crystal  symmetry  case  functional  remark  result
tetragonal LiCu4Mg9BeAl5Te20  I-4  -  r2SCAN+rVV10  -  ρ_calc 4.44 g/cm^3; E_hull (compound itself excluded from the hull) 22 meV/atom; E_coh 3.39 eV per atom
orthorhombic TiMnSi2  Pbam  -  DFT-r2SCAN  -  magnetic moment per atom 0.00 Bohr magnetons per atom
hexagonal ScAlCO  P63mc  +0.8% uniaxial strain along [1-100]  DFT-PBEsol  -  lowest q = 0 optical phonon frequency ν_opt (minus sign if imaginary) 121.5 cm-1; κl,avg (300 K) 23.73 W/m-K; κph(300 K) perpendicular to the c axis 25.39 W/m-K; κL,c(300 K) 20.41 W/m-K; average lattice thermal conductivity of the isotopically pure crystal at 300 K 23.75 W/m-K
tetragonal ordered CuGa0.5Al0.5S2  I-4  -  r2SCAN+rVV10  -  ρ_calc 4.00 g/cm^3; E_hull (compound itself excluded from the hull) 1 meV/atom; E_coh 4.26 eV per atom
orthorhombic ordered Mg0.2Zn0.8S0.8Se0.2  Imm2  -  DFT-PBEsol  -  conduction-band effective mass 0.17 m0
yttrium oxybromide/molybdenum trioxide vdW heterojunction  -  -  r2SCAN+rVV10 with HSE06 band edges  this method failed a lab check: barrier for holes  valence band discontinuity ΔEv (positive if higher in the bottom layer) -1.65 eV
orthorhombic CaZnO2  Pna21  -  DFT-r2SCAN  -  K0 87 GPa
FeBi2HfO6  P21/c  Sn substituting for Bi, 1 in 8  DFT-HSE06  -  total spin moment per cell 17 μB; maximum local spin moment 4.190 μB
hexagonal BaFe4O7  P63/m  -  r2SCAN+U and HSE06  -  highest polar LO phonon frequency 811 cm-1
trigonal NaIrAsO6  P-31c  -  DFT-r2SCAN  -  E_hull 56 meV/atom; E_coh 4.30 eV per atom; ρ_calc 5.81 g/cm^3; spin-orbit-corrected formation energy per atom -1.180 eV per atom
Mn2FeCuN  P4/mmm  -  DFT-r2SCAN  -  mean atomic volume 11.7 Å3/atom
tetragonal Zr2NbSi2  P4/mbm  -  DFT-PBEsol  -  mean atomic volume 17.3 Å3/atom